Computed values

We ran r2SCAN on RbKOsF6 [P312] and found that its net magnetic moment is 0.22 μB per atom.
We ran r²SCAN+rVV10 with HSE06 band edges on a vacant Cu site (Va_Cu) in Cu2HgSnTe2Se2 [C2, no. 5] and found that its transition level above valence band (0/-1) is 0.04 eV and its transition level below conduction band (0/-1) is 0.33 eV.
When TiTaMnCo [P4mm] is calculated with r2SCAN, the resistivity times mean free path along worst axis is 13.1 ×10⁻¹⁶ Ω m² and the spin polarisation of current is 32 %.
We ran r2SCAN on LaMn3AlN4 [P2/m, no. 10] and found that its formation energy is -0.99 eV per atom.
When MgCu4Al [F-43m, no. 216] (with the lattice vectors of MgCu4In) is calculated with PBEsol, the theoretical band gap is 0.00 eV.
We ran r²SCAN with the coupling to phonons on Ru7B3 [P63mc, no. 186] and found that its Sommerfeld coefficient γ in r2SCAN is 43.51 mJ/(mol K²).
We ran r2SCAN on Mg2ZnS3 [Cc, no. 9] (remark: signs depend on the cell's orientation) and found that its piezoelectric strain coefficient (d11) is 3.0 pC/N, its piezoelectric strain coefficient (d12) is -3.2 pC/N, its piezoelectric strain coefficient (d13) is 0.2 pC/N, its piezoelectric strain coefficient (d15) is 3.9 pC/N, its piezoelectric strain coefficient (d24) is 3.6 pC/N and its piezoelectric strain coefficient (d26) is -6.0 pC/N.
We ran r²SCAN+U+rVV10 on Na2PbVCl6 [R3] and found that its net magnetic moment is 0.30 μB per atom.
When Ga5AlSb3As3 [P3m1] is calculated with HSE06, the theoretical band gap is 0.25 eV.
We ran r2SCAN on Zn3P2S8 [P-4n2, no. 118] and found that its electron Frohlich coupling is 1.83, its electron polaron binding is 59 meV, its electron polaron mass is 1.8 m_e, its hole Frohlich coupling is 1.69, its hole polaron binding is 54 meV and its hole polaron mass is 1.5 m_e.
When Ca3Bi2O [Cmcm, no. 63] is calculated with r²SCAN+rVV10, the formation energy is -1.69 eV per atom.
When MgZr4Rh [P4/mmm, no. 123] is calculated with r2SCAN, the elastic constant (C11) is 158 GPa, the elastic constant (C12) is 71.2 GPa, the elastic constant (C13) is 79.0 GPa, the elastic constant (C33) is 80.7 GPa, the elastic constant (C44) is 62.8 GPa and the elastic constant (C66) is 33.1 GPa.
We ran HSE06+D3(BJ) on C7H5Br2NO2 [P-1] (-1% uniaxial strain along [010]) (remark: doubtful) and found that its mean electron effective mass is 4.92 electron masses.
We ran HSE06+SOC on HgBeSe2 [I-42d, no. 122] and found that its undoped Seebeck coefficient (a, 900 K) is -656 μV/K and its undoped Seebeck coefficient (c, 900 K) is -548 μV/K.
When BaCaAl4O8 [Imm2, no. 44] is calculated with r2SCAN, the electron Frohlich coupling is 2.68, the electron polaron binding is 147 meV, the electron polaron mass is 0.72 m_e, the hole Frohlich coupling is 11.5 and the mean longitudinal polar phonon is 53 meV.
When the (10-11) facet of Co4Cu [R-3m, no. 166] (slab thickness = 8.5 Å) is calculated with MS-B86bl (remark: doubtful: it includes the strain energy of another functional's geometry), the surface energy is 2.38 J/m².